BEEF-vdW run on cubic antiperovskite Ca3GeO [Pm-3m] finished: cell volume = 108.0 Å³, number of atoms in the cell = 5